Simulation summary

AsFeO3 (R3m) was studied in LDA, where its magnetic moment per formula unit equals 0.00 μB. Within GGA-PBEsol, Mn2IrRh2PtAl2 (P-4m2) (remark: another spin order may be lower) is found to have a total magnetic moment of 8.89 μB/formula unit. Within vdW-DF2, LaMnPdSb2 (P4/nmm) (remark: another spin order may be lower) is found to have a total spin moment per formula unit of 3.47 μB. Within GGA-PBEsol, V3Ag (Pm-3n) (remark: another spin order may be lower) is found to have a total magnetic moment of 0.95 μB/formula unit. La5Pd2As (I4/mcm) was studied in r²SCAN, where its total magnetic moment equals 0.58 μB/formula unit. Within HSE06, USiSe (I4/mmm) is found to have a magnetic moment of 2.03 μB per formula unit. EuMg(SO4)2 (P-3) was studied in r²SCAN (remark: the magnetic order is undecided), where its net magnetic moment equals 7.00 μB per formula unit. Within BEEF-vdW, Co3NiGa2 (P-3m1) (remark: another spin order may be lower) is found to have a magnetic moment per formula unit of 2.52 μB. Y2Ni2Pb (Cmmm) was studied in r²SCAN, where its magnetic moment equals 0.00 μB per formula unit. Within r²SCAN+rVV10, PdSb18Te9 (P2/m) is found to have a net magnetic moment of 0.00 μB/formula unit. KSr2Ni5Ge5 (P4/nmm) was studied in GGA-PBEsol, where its net moment equals 0.00 μB/formula unit. Ca3Ni2As3 (Cmcm) was studied in r²SCAN, where its total magnetic moment per formula unit equals 0.00 μB. Within GGA-PBEsol, Sc6HfZr2 (Amm2) is found to have a magnetic moment per formula unit of 0.00 μB. Within r²SCAN+rVV10, chalcopyrite AuInTe2 is found to have a total magnetic moment of 0.00 μB/formula unit. SrAg2Au4 (I4/mmm) was studied in r²SCAN+rVV10, where its total magnetic moment per formula unit equals 0.00 μB. Within r²SCAN, BaPdGe3 (I4mm) is found to have a magnetic moment of 0.00 μB per formula unit.